Within r2SCAN, CrCo3Ni4 (I4/mmm, tetragonal) is found to have a Co–Co nearest-neighbor distance of 2.45 Å, a NN Cr–Co separation of 2.45 Å and a Ni–Ni nearest-neighbor distance of 2.45 Å.

C6H10ClNO (C2/c, monoclinic) was studied in r²SCAN+rVV10, where its NN H–N separation equals 1.03 Å, its NN C–H separation equals 1.09 Å, its NN C–O separation equals 1.25 Å and its NN C–Cl separation equals 1.82 Å.

Cs4SeF2 (Cmcm, orthorhombic) was studied in r²SCAN+rVV10, where its NN Cs–F separation equals 2.82 Å and its NN Cs–Se separation equals 3.44 Å.

PbCdInBr5 (C2/c, monoclinic) was studied in r²SCAN+rVV10, where its NN Cd–Br separation equals 2.61 Å, its NN Pb–Br separation equals 2.94 Å and its NN In–Br separation equals 3.07 Å.

Rb3Co2Br8 (R-3m, rhombohedral) was studied in r²SCAN+U+rVV10, where its NN Co–Br separation equals 2.37 Å and its NN Rb–Br separation equals 3.30 Å.

Ge4As2Te7 (R-3m, rhombohedral) was studied in r²SCAN+rVV10, where its NN As–Te separation equals 2.84 Å and its NN Ge–Te separation equals 2.93 Å.

Within r2SCAN, Na2Li2PaSe4 (C2/m, monoclinic) is found to have a NN Li–Se separation of 2.54 Å, a NN Pa–Se separation of 2.87 Å and a NN Na–Se separation of 2.98 Å.

Within r2SCAN, MgZnS2 (Pmc2_1, orthorhombic) is found to have a NN Zn–S separation of 2.34 Å and a NN Mg–S separation of 2.43 Å.

CoRuIr2O8 (Cmmm) was studied in r²SCAN+U, where its NN Ir–O separation equals 1.91 Å, its NN Ru–O separation equals 1.95 Å and its NN Co–O separation equals 1.97 Å.

Within r2SCAN, Ta4VRu3 (Pmmm, orthorhombic) is found to have a NN Ta–V separation of 2.66 Å and a NN Ta–Ru separation of 2.69 Å.

Y4Nb2Zn3C3 (C2/c, monoclinic) was studied in r2SCAN, where its NN Nb–C separation equals 2.12 Å, its Zn–Zn nearest-neighbor distance equals 2.48 Å and its NN Y–C separation equals 2.52 Å.

Co2RhGa4 (I4/mmm, tetragonal) was studied in r2SCAN, where its NN Co–Ga separation equals 2.50 Å and its NN Rh–Ga separation equals 2.50 Å.

Zr2MoPd (P4/mmm, tetragonal) was studied in r2SCAN, where its NN Zr–Mo separation equals 2.85 Å and its NN Zr–Pd separation equals 2.92 Å.

Within r²SCAN+U, Ba3FeRhO6 (R-3c) is found to have a NN Rh–O separation of 2.07 Å, a NN Fe–O separation of 2.10 Å and a NN Ba–O separation of 2.63 Å.

Within r2SCAN, Sc6CP3 (P2_1/c, monoclinic) is found to have a NN Sc–C separation of 2.27 Å and a NN Sc–P separation of 2.54 Å.

Within r2SCAN, Ge(PO4)(OH) (P21/c) is found to have a NN H–O separation of 0.98 Å, a NN P–O separation of 1.53 Å and a NN Ge–O separation of 1.84 Å.

Within r2SCAN, Ca2Ga3Ge (Pmm2, orthorhombic) is found to have a Ga–Ga nearest-neighbor distance of 2.40 Å, a NN Ga–Ge separation of 2.43 Å, a NN Ca–Ga separation of 3.27 Å and a NN Ca–Ge separation of 3.27 Å.

Within r²SCAN+U, Li2FeCrO4 (P-1, triclinic) is found to have a NN Cr–O separation of 1.99 Å, a NN Fe–O separation of 2.02 Å and a NN Li–O separation of 2.10 Å.

Within r2SCAN, Ti2PdN (P63/mmc) is found to have a NN Ti–N separation of 2.08 Å and a NN Ti–Pd separation of 2.75 Å.

Within r²SCAN+rVV10, C4H8Cl4N3O2P3 (Cc, monoclinic) is found to have a NN C–H separation of 1.09 Å, a NN C–O separation of 1.46 Å, a NN P–N separation of 1.57 Å, a NN P–O separation of 1.57 Å and a NN P–Cl separation of 2.01 Å.

Bi2GeTe4 (R-3m, rhombohedral) was studied in r²SCAN+rVV10, where its NN Ge–Te separation equals 3.00 Å and its NN Bi–Te separation equals 3.05 Å.

Within r2SCAN, Hf2TiO6 (P4_2/mnm, tetragonal) is found to have a NN Ti–O separation of 1.97 Å and a NN Hf–O separation of 2.08 Å.

Within r2SCAN, CaLaCo4B4 (P4/mmm) is found to have a NN Co–B separation of 1.95 Å, a NN Ca–B separation of 3.01 Å and a NN La–B separation of 3.07 Å.

La6RhSe3S2 (C2/m, monoclinic) was studied in r²SCAN+rVV10, where its NN La–Rh separation equals 2.88 Å, its NN La–S separation equals 2.93 Å and its NN La–Se separation equals 3.04 Å.